Computed values

| Compound | Symmetry | Functional | Result |
|---|---|---|---|
| Cd4ZnO5 | #87 | r2SCAN | cell volume (20 atoms) 247.9 Å³; volume per atom 12.39 Å³ |
| Cs2Cu2ZrS4 | C222 | r²SCAN+rVV10 | conventional cell volume 457.2 Å³; number of formula units Z 2 |
| Ta3NbC5 | Cm | PBEsol | cell volume V 212.7 Å³; number of atoms in the cell 18 |
| Mo2Ga | #194 | revPBE | unit cell volume (6 atoms) 93.52 Å³ |
| HfPdGe | #216 | r2SCAN | unit cell volume (Z = 4) 226.9 Å³ |
| MgTaPt2 | #123 | PBEsol | cell volume V (4 atoms) 62.57 Å³ |
| Ti3Mo3Ga4 | #38 | PBE | cell volume V 317.9 Å³; number of formula units Z 2 |
| PbFeO2 | #123 | r2SCAN | volume of the conventional unit cell (Z = 1) 56.34 Å³ |
| Li4Cr3MoO8 | #5 | HSE06 | unit cell volume 572.8 Å³; number of atoms in the cell 64; volume per atom 8.950 Å³ |
| TaNbO5 | #31 | RPBE | cell volume 202.7 Å³; number of formula units Z 2; volume per atom 14.48 Å³ |
| Ga4NAs2P | #160 | r2SCAN | conventional cell volume (hexagonal axes) 460.3 Å³; number of atoms in the cell 24 |
| RbMn4SbTe3 | #63 | r²SCAN+rVV10 | unit-cell volume 1174 Å³; number of formula units Z 4 |